orthorhombic PdS2 [Pbca] / r2SCAN+rVV10 / cell volume V (12 atoms) 229.0 Å³
NiFr₂Cl₆ [Fm3̄m] / r²SCAN / cell volume V 1136 Å³ / number of atoms in the cell 36
CaRh6Si3B [P-6m2] / r²SCAN / cell volume V (11 atoms) 151.4 Å³ / volume per atom 13.76 Å³
IrRuSe₄ [Pmn2₁] / r2SCAN+rVV10 / cell volume V 682.9 Å³ / number of atoms in the cell 36 / volume per atom 18.97 Å³
Sn₇In [P4̄3m] / r²SCAN / cell volume V (8 atoms) 283.2 Å³
Ag₂Ba₂AsP [P6̄m2] / HSE06 / cell volume V 162.4 Å³ / number of formula units Z 1 / volume per atom 27.07 Å³
HfOSe [P2₁3] / r²SCAN / cell volume V (12 atoms) 195.7 Å³
HgY [Pm3̄m] / r²SCAN / cell volume V (2 atoms) 51.09 Å³
beryllium silicon nitride (BeSiN₂) [Pna2₁] / r²SCAN / cell volume V 271.4 Å³ / number of formula units Z 8
GaInSe₂ [R3m] / PBE+D3(BJ) / cell volume V (hexagonal axes) 320.5 Å³ / number of formula units Z 3
HgAs₂S₄ [C2/m] / r2SCAN+rVV10 / cell volume V 630.8 Å³ / number of formula units Z 4
lead sesquioxide (Pb₂O₃) [Pmn2₁] / r2SCAN+rVV10 / cell volume V (Z = 2) 168.7 Å³
Cd4S2SeTe [P3m1] / revTPSS / cell volume V (8 atoms) 230.6 Å³
NbAlCr₂Te₆ [R3] / PET-OMat-S (machine-learned potential) / cell volume V (hexagonal axes, 30 atoms) 764.7 Å³
Au₂ZnGeTe₄ [I4̄2m] / r2SCAN+rVV10 / cell volume V 473.1 Å³ / number of atoms in the cell 16 / volume per atom 29.57 Å³
Au₂MnLa [P4/mmm] / PET-OMat-S (machine-learned potential) / cell volume V 85.71 Å³ / number of formula units Z 1
V2GaB [P63/mmc] / MACE-MPA-0 (machine-learned potential) / cell volume V (Z = 2) 100.7 Å³
IrLi₂CuH₆ [P3̄m1] / SevenNet-0 (machine-learned potential) / cell volume V 98.94 Å³ / number of atoms in the cell 10
ZnAuAgSiSe₄ [I4̄] / HSE06 / cell volume V 386.8 Å³ / number of formula units Z 2 / volume per atom 24.17 Å³
ScGaAl2O6 [R3] / MACE-MPA-0+D3(BJ) (machine-learned potential) / cell volume V (hexagonal axes) 288.3 Å³ / number of formula units Z 3
c-indium oxide / HSE06 / cell volume V 1042 Å³ / number of formula units Z 16 / volume per atom 13.03 Å³
Sn₂AgRh₂ [P4/mbm] / MACE-MPA-0 (machine-learned potential) / cell volume V (10 atoms) 181.4 Å³ / volume per atom 18.14 Å³
HfZrBa₂O₆ [P4/mmm] / PBEsol / cell volume V 145.3 Å³ / number of atoms in the cell 10
Zr₂Sc₂Se₃S₃ [Pm] / BEEF-vdW / cell volume V 234.0 Å³ / number of atoms in the cell 10 / volume per atom 23.40 Å³